* triclinic Ga7Ge2 (space group P-1, No. 2): r2SCAN magnetization M 0.00 Bohr magnetons per atom